Formula	Space group	Method	Result
Ag3BaAs2	C2/m, #12	r2SCAN	⟨q_Bader⟩(Ba) 1.33 e; ⟨q_Bader⟩(Ag) 0.04 e; ⟨q_Bader⟩(As) -0.73 e
Mn2La4As5	P-3m1, #164	r2SCAN+rVV10	⟨q_Bader⟩(La) 1.63 e; ⟨q_Bader⟩(Mn) 0.80 e; ⟨q_Bader⟩(As) -1.63 e
In21Pd10Ce4	C2/m, #12	r2SCAN	⟨q_Bader⟩(Ce) 1.39 e; ⟨q_Bader⟩(Pd) -0.93 e; ⟨q_Bader⟩(In) 0.18 e
TaCrB	Pnma	r2SCAN	⟨q_Bader⟩(Ta) 1.18 e; ⟨q_Bader⟩(Cr) 0.33 e; ⟨q_Bader⟩(B) -1.50 e
NiBe	Pm-3m	r2SCAN	⟨q_Bader⟩(Ni) -1.56 e; ⟨q_Bader⟩(Be) 1.56 e
AuCs3Te2	R-3c, #167	r2SCAN+rVV10	⟨q_Bader⟩(Cs) 0.77 e; ⟨q_Bader⟩(Au) -0.48 e; ⟨q_Bader⟩(Te) -0.91 e
AlYGe	P-6m2, #187	r2SCAN	⟨q_Bader⟩(Y) 1.54 e; ⟨q_Bader⟩(Al) 1.00 e; ⟨q_Bader⟩(Ge) -2.54 e
half-Heusler NiDySb	-	r2SCAN	⟨q_Bader⟩(Dy) 1.51 e; ⟨q_Bader⟩(Ni) -0.71 e; ⟨q_Bader⟩(Sb) -0.81 e
GaTa2N	P6_3/mmc, #194	r2SCAN	⟨q_Bader⟩(Ta) 1.10 e; ⟨q_Bader⟩(Ga) -0.45 e; ⟨q_Bader⟩(N) -1.75 e
Rh2Ce3Ge2	Pbcm, #57	r2SCAN	⟨q_Bader⟩(Ce) 1.30 e; ⟨q_Bader⟩(Rh) -1.03 e; ⟨q_Bader⟩(Ge) -0.92 e
C2H7NaO4S2	Pna2_1, #33	r2SCAN+rVV10	⟨q_Bader⟩(Na) 0.90 e; ⟨q_Bader⟩(H) 0.22 e; ⟨q_Bader⟩(C) -0.10 e; ⟨q_Bader⟩(O) -1.38 e; ⟨q_Bader⟩(S) 1.66 e
InNi4La2Si3	P-4m2, #115	r2SCAN	⟨q_Bader⟩(La) 1.53 e; ⟨q_Bader⟩(Ni) -0.58 e; ⟨q_Bader⟩(In) 0.15 e; ⟨q_Bader⟩(Si) -0.29 e
SnGa3Au4	Pmm2, #25	r2SCAN	⟨q_Bader⟩(Au) -0.69 e; ⟨q_Bader⟩(Ga) 0.65 e; ⟨q_Bader⟩(Sn) 0.82 e
Zr3GeTe3	I4_132, #214	r2SCAN+rVV10	⟨q_Bader⟩(Zr) 1.62 e; ⟨q_Bader⟩(Ge) -1.84 e; ⟨q_Bader⟩(Te) -1.00 e
In6Ti5	Immm, #71	r2SCAN	⟨q_Bader⟩(Ti) 0.86 e; ⟨q_Bader⟩(In) -0.72 e
C2H12Cl4N4O2OsS2	P-4, #81	r2SCAN+rVV10	⟨q_Bader⟩(Cl) -0.57 e
GdPS4 (gadolinium orthothiophosphate)	I4_1/acd, #142	r2SCAN	⟨q_Bader⟩(Gd) 1.99 e; ⟨q_Bader⟩(P) 1.66 e; ⟨q_Bader⟩(S) -0.91 e
BiSnPd2	Pmmn, #59	r2SCAN	⟨q_Bader⟩(Pd) -0.53 e; ⟨q_Bader⟩(Sn) 0.67 e; ⟨q_Bader⟩(Bi) 0.39 e
Ga6PdCa2	C2/m, #12	r2SCAN	⟨q_Bader⟩(Ca) 1.35 e; ⟨q_Bader⟩(Pd) -0.93 e; ⟨q_Bader⟩(Ga) -0.30 e
bixbyite diindium trioxide	-	r2SCAN	⟨q_Bader⟩(In) 1.95 e; ⟨q_Bader⟩(O) -1.30 e
ScAgEuS3	C2/m, #12	r2SCAN	⟨q_Bader⟩(Ag) 0.36 e; ⟨q_Bader⟩(Eu) 1.54 e; ⟨q_Bader⟩(Sc) 1.87 e; ⟨q_Bader⟩(S) -1.26 e
Sr2LaMn2O7	I4/mmm	r2SCAN+U	⟨q_Bader⟩(Sr) 1.59 e; ⟨q_Bader⟩(La) 2.17 e; ⟨q_Bader⟩(Mn) 1.89 e; ⟨q_Bader⟩(O) -1.31 e
GaCo4Sc2Ge3	P-4m2, #115	r2SCAN	⟨q_Bader⟩(Sc) 1.64 e; ⟨q_Bader⟩(Co) -0.52 e; ⟨q_Bader⟩(Ga) 0.06 e; ⟨q_Bader⟩(Ge) -0.42 e
TiLi4Se4	I-42m, #121	r2SCAN	⟨q_Bader⟩(Li) 0.89 e; ⟨q_Bader⟩(Ti) 1.66 e; ⟨q_Bader⟩(Se) -1.30 e
Hg2SnCl6	C2/c	r2SCAN+rVV10	⟨q_Bader⟩(Hg) 0.87 e; ⟨q_Bader⟩(Sn) 1.33 e; ⟨q_Bader⟩(Cl) -0.51 e
RbWCl6	C2/c	r2SCAN+U+rVV10	⟨q_Bader⟩(Rb) 0.89 e; ⟨q_Bader⟩(W) 2.38 e; ⟨q_Bader⟩(Cl) -0.55 e
NbAgCs2Se4	Fddd, #70	r2SCAN+rVV10	⟨q_Bader⟩(Cs) 0.81 e; ⟨q_Bader⟩(Ag) 0.22 e; ⟨q_Bader⟩(Nb) 1.66 e; ⟨q_Bader⟩(Se) -0.87 e
Tl2SeBr2Cl4	I4/mmm	r2SCAN+rVV10	⟨q_Bader⟩(Tl) 0.78 e; ⟨q_Bader⟩(Se) 1.14 e; ⟨q_Bader⟩(Br) -0.37 e; ⟨q_Bader⟩(Cl) -0.49 e
In5TlS7	P2_1/m, #11	r2SCAN	⟨q_Bader⟩(Tl) 0.66 e; ⟨q_Bader⟩(In) 1.26 e; ⟨q_Bader⟩(S) -0.99 e
SnCoSc	Cmcm, #63	r2SCAN	⟨q_Bader⟩(Sc) 1.43 e; ⟨q_Bader⟩(Co) -0.68 e; ⟨q_Bader⟩(Sn) -0.75 e
Ba6PtS5	C2/m	r2SCAN+rVV10	⟨q_Bader⟩(Ba) 1.44 e; ⟨q_Bader⟩(Pt) -1.34 e; ⟨q_Bader⟩(S) -1.46 e
RhMn	Cmmm, #65	r2SCAN	⟨q_Bader⟩(Mn) 0.72 e; ⟨q_Bader⟩(Rh) -0.72 e